First-principles data

We ran DFT-r2SCAN on Cu2O(SeO3)-II (for T = 600 K) and found that its frequency below which heat is carried (50%) is 43 cm-1 and its frequency below which heat is carried (90%) is 184 cm-1.

When SrLaON (space group R3m) (for T = 600 K) is calculated with DFT-r2SCAN, the frequency below which heat is carried (50%) is 75 cm-1 and the frequency below which heat is carried (90%) is 178 cm-1.

When Zr3O3N2 (space group Cm) (for T = 600 K) is calculated with DFT-r2SCAN, the frequency below which heat is carried (50%) is 70 cm-1 and the frequency below which heat is carried (90%) is 224 cm-1.

We ran DFT-r2SCAN on Sc2Se3 (space group Immm) (for T = 600 K) and found that its frequency below which heat is carried (50%) is 52 cm-1 and its frequency below which heat is carried (90%) is 151 cm-1.

When half-Heusler ScNiSb (for T = 300 K) is calculated with DFT-r2SCAN, the frequency below which heat is carried (50%) is 91 cm-1 and the frequency below which heat is carried (90%) is 136 cm-1.

When MgCo2O4 (space group Fd-3m) (for T = 300 K) is calculated with r²SCAN+U, the frequency below which heat is carried (50%) is 104 cm-1 and the frequency below which heat is carried (90%) is 245 cm-1.

We ran DFT-r2SCAN on Ti3P-type Ta3Si (for T = 600 K) and found that its frequency below which heat is carried (50%) is 62 cm-1 and its frequency below which heat is carried (90%) is 126 cm-1.

When La2Si2O7 (space group P1) (for T = 600 K) is calculated with DFT-r2SCAN, the frequency below which heat is carried (50%) is 56 cm-1 and the frequency below which heat is carried (90%) is 356 cm-1.

When CoPdF6 (space group R-3) (for T = 300 K) is calculated with r²SCAN+U, the frequency below which heat is carried (50%) is 67 cm-1 and the frequency below which heat is carried (90%) is 144 cm-1.

When kesterite Ag2ZnSiSe4 (for T = 300 K) is calculated with DFT-r2SCAN, the frequency below which heat is carried (50%) is 32 cm-1 and the frequency below which heat is carried (90%) is 105 cm-1.

When Ti2Pd2InSb (space group I-42d) (at 600 K) is calculated with DFT-r2SCAN, the frequency below which heat is carried (50%) is 51 cm-1 and the frequency below which heat is carried (90%) is 106 cm-1.

We ran DFT-r2SCAN on SrAl2(P2O7)2 (space group P-1) (for T = 300 K) and found that its frequency below which heat is carried (50%) is 111 cm-1 and its frequency below which heat is carried (90%) is 399 cm-1.

We ran r²SCAN+U on CuCo2(PO4)2 (space group P-1) (for T = 600 K) and found that its frequency below which heat is carried (50%) is 64 cm-1 and its frequency below which heat is carried (90%) is 173 cm-1.

When TmCoO3 (space group Pnma) (for T = 600 K) is calculated with r²SCAN+U, the frequency below which heat is carried (50%) is 70 cm-1 and the frequency below which heat is carried (90%) is 292 cm-1.

We ran DFT-r2SCAN on BaY2Si2O7F2 (space group P-1) (at 600 K) and found that its frequency below which heat is carried (50%) is 54 cm-1 and its frequency below which heat is carried (90%) is 265 cm-1.

We ran r²SCAN+rVV10 on ordered Mg0.5Cd0.5Se (space group R3m) (for T = 300 K) and found that its frequency below which heat is carried (50%) is 37 cm-1 and its frequency below which heat is carried (90%) is 90 cm-1.